Simulation summary

| Crystal | Symmetry | Functional | Calculated direct gap E_g^dir [eV] |
|---|---|---|---|
| orthorhombic Zn2ThSe4 | Cccm | hybrid DFT (HSE06) | 2.23 |